{"compound": "HgPt2Se3", "space_group": "P-3m1", "method": "r2SCAN meta-GGA", "theoretical bandgap [eV]": 0.00}